First-principles data

B3AlP3As (space group Amm2) / MACE-MPA-0 (machine-learned potential) / wavenumber of the lowest-lying optical phonon at the Brillouin zone centre (negative if imaginary): 103.5 cm-1
tetragonal La4CoIn3 (space group P4/mmm, #123) / r²SCAN / closest La–Co contact distance: 3.13 Å / closest La–In contact distance: 3.44 Å
Pb3CdS4 (space group Pmn21) / PET-MAD-S 1.6 (machine-learned potential) / bulk modulus K: 45 GPa
zircon-type HfSiO4, Si-vacancy pair (Si_Hf–V_Hf) / HSE06 (remark: the host may rearrange around Si_Hf–v_Hf(+2); another spin is within 0.1 eV) / net spin moment at charge +2: 4 Bohr magnetons